Compound & Symmetry & System & Method & Surface energy σ [J m⁻²] \\
\hline
LuRe$_2$(100) & Fd$\bar{3}$m, cubic & - & r2SCAN & 2.9 \\
TaNbAsP(010) & Pc, monoclinic & d$_{slab}$ = 14.5 Å & SevenNet-l3i5 (machine-learned potential) & 1.5 \\